Calculations on Sc4Pt3Sb4 (P-4m2) with r2SCAN meta-GGA yield a volume of the conventional unit cell of 247.6 Å³ and a number of atoms in the cell of 11.